{"formula": "LaRu2SbN", "sg": "Cmcm, no. 63", "xc": "r2SCAN meta-GGA", "energy above the ground-state hull [meV per atom]": 64, "E_coh per atom [eV per atom]": 5.42, "electronic DOS g(EF) [per eV per atom]": 0.34, "γ_bare [mJ/(mol K²)]": 4.00, "theoretical density [g/cm3]": 8.78, "formation energy per atom including spin-orbit coupling [eV per atom]": -0.648}
{"formula": "Fe2AlSi", "sg": "P4/mmm, no. 123", "case": "ε_biax = -3.6% in the (100) plane", "xc": "PBEsol+DMFT", "electronic specific heat coefficient Cel/T [mJ/(mol K²)]": 9.156}
{"formula": "V3Se4", "sg": "C2/m, no. 12", "xc": "r2SCAN meta-GGA", "energy above the ground-state hull [meV per atom]": 0.0, "E_coh per atom [eV per atom]": 4.49, "electronic DOS g(EF) [per eV per atom]": 0.11, "γ_bare [mJ/(mol K²)]": 1.75, "theoretical density [g/cm3]": 5.73}
{"formula": "La5IrSb2", "sg": "Pnma, no. 62", "xc": "r2SCAN+rVV10", "energy above the ground-state hull [meV per atom]": 0.0, "E_coh per atom [eV per atom]": 5.37, "electronic DOS g(EF) [per eV per atom]": 0.70, "γ_bare [mJ/(mol K²)]": 13.28, "theoretical density [g/cm3]": 7.56, "formation energy per atom including spin-orbit coupling [eV per atom]": -1.081}
{"formula": "TiPd9Sb2", "sg": "P4/mmm", "xc": "r2SCAN meta-GGA", "energy above the ground-state hull [meV per atom]": 49, "E_coh per atom [eV per atom]": 4.35, "electronic DOS g(EF) [per eV per atom]": 0.60, "γ_bare [mJ/(mol K²)]": 17.0, "theoretical density [g/cm3]": 10.97, "formation energy per atom including spin-orbit coupling [eV per atom]": -0.451}
{"formula": "Mn2FeB2", "sg": "P4/mbm", "xc": "PBEsol+DMFT at 600 K with a fixed double counting", "magnetic-ion PDOS normalized to the total DOS at the poorer DMFT gap edge (0 when the gap is absent or determined by a wide band) [%]": 0.00, "electronic heat capacity coefficient by DMFT [mJ/(mol K²)]": 86.35}
{"formula": "Cu4ZnIn", "sg": "F-43m", "xc": "r2SCAN meta-GGA", "energy above the ground-state hull [meV per atom]": 72, "E_coh per atom [eV per atom]": 3.24, "electronic DOS g(EF) [per eV per atom]": 0.40, "γ_bare [mJ/(mol K²)]": 5.70, "theoretical density [g/cm3]": 8.80}
{"formula": "PrPd2As2", "sg": "I4/mmm, no. 139", "xc": "r2SCAN meta-GGA", "energy above the ground-state hull [meV per atom]": 28, "electronic DOS g(EF) [per eV per atom]": 0.28, "γ_bare [mJ/(mol K²)]": 3.35, "theoretical density [g/cm3]": 8.68}
{"formula": "BiSc2IrO8", "sg": "Cmmm, no. 65", "xc": "r2SCAN meta-GGA", "vibrational entropy at 50 K [J/(mol K)]": 12, "vibrational entropy at 100 K [J/(mol K)]": 49, "vibrational entropy at 200 K [J/(mol K)]": 139, "vibrational entropy at 298 K [J/(mol K)]": 221, "vibrational entropy at 600 K [J/(mol K)]": 400, "vibrational entropy at 1000 K [J/(mol K)]": 546}
{"formula": "La2Cr2CSi2", "sg": "I4/mmm", "case": "at 4 GPa", "xc": "PBEsol+DMFT", "electronic specific heat coefficient Cel/T [mJ/(mol K²)]": 19.096}
{"formula": "CaMgPt4", "sg": "F-43m, no. 216", "xc": "r2SCAN meta-GGA", "energy above the ground-state hull [meV per atom]": 59, "E_coh per atom [eV per atom]": 5.23, "electronic DOS g(EF) [per eV per atom]": 1.00, "γ_bare [mJ/(mol K²)]": 14.16, "theoretical density [g/cm3]": 13.05, "formation energy per atom including spin-orbit coupling [eV per atom]": -0.800}
{"formula": "B3 ZnO", "xc": "r2SCAN, harmonic, at constant volume", "harmonic heat capacity at 298 K by r2SCAN [J/(mol K)]": 39.8, "experimental value": "ZnO (zincite, P63mc): heat capacity 40.25 J/(mol K) (298 K)"}
{"formula": "Cs2BeCrS4", "sg": "Fddd, no. 70", "xc": "r2SCAN+rVV10", "isochoric heat capacity CV at T = 50 K [J/(mol K)]": 71.2, "isochoric heat capacity CV at T = 100 K [J/(mol K)]": 114.4, "isochoric heat capacity CV at T = 200 K [J/(mol K)]": 157.6, "isochoric heat capacity CV at T = 298 K [J/(mol K)]": 176.0, "isochoric heat capacity CV at T = 600 K [J/(mol K)]": 192.8, "isochoric heat capacity CV at T = 1000 K [J/(mol K)]": 196.8}
{"formula": "TiRuGe", "sg": "Ima2, no. 46", "xc": "r2SCAN meta-GGA", "energy above the ground-state hull [meV per atom]": 7, "E_coh per atom [eV per atom]": 5.68, "electronic DOS g(EF) [per eV per atom]": 0.30, "γ_bare [mJ/(mol K²)]": 2.13, "theoretical density [g/cm3]": 8.28}
{"formula": "TiNb3W3Al", "sg": "R3, no. 146", "xc": "PBEsol+DMFT", "electronic specific heat coefficient Cel/T [mJ/(mol K²)]": 8.912}
{"formula": "ScTiCu4ZnGa", "sg": "P4/mmm, no. 123", "xc": "r2SCAN meta-GGA", "energy above the ground-state hull [meV per atom]": 22, "E_coh per atom [eV per atom]": 3.86, "electronic DOS g(EF) [per eV per atom]": 0.34, "γ_bare [mJ/(mol K²)]": 6.48, "theoretical density [g/cm3]": 7.27}